Calculated properties

With r2SCAN+rVV10+SOC, we obtain for AlGaS₄Sr in P4/nbm, No. 125 a unit cell volume of 326.4 Å³, a number of atoms in the cell of 14 and a volume per atom of 23.32 Å³. With PBE, we obtain for Pb₂S₃Zn in P-3m1, No. 164 a unit cell volume of 278.7 Å³ and a number of formula units Z of 2. Calculations on ordered Cd₀.₃₇₅Hg₀.₁₂₅Zn₀.₅Se in R3m, No. 160 with MACE-MPA-0 (machine-learned potential) yield a unit cell volume (hexagonal axes, 48 atoms) of 1292 Å³ and a volume per atom of 26.93 Å³. Calculations on Ca₅CdO₆ in C2/m, No. 12 with r2SCAN yield a unit cell volume of 326.9 Å³ and a number of atoms in the cell of 24. With SevenNet-0 (machine-learned potential), we obtain for BaAuSi3 in I4mm a unit cell volume of 210.6 Å³ and a number of atoms in the cell of 10. With r2SCAN+U, we obtain for Bi₂Mg₇O₁₀ in P2₁, No. 4 a unit cell volume (38 atoms) of 431.7 Å³. With GAM, we obtain for Ta3Tl in P4/mmm a unit cell volume (Z = 1) of 77.24 Å³. Calculations on CaCoLi₃N₃ in R-3, No. 148 with r2SCAN yield a unit cell volume (hexagonal axes) of 521.8 Å³ and a number of atoms in the cell of 48.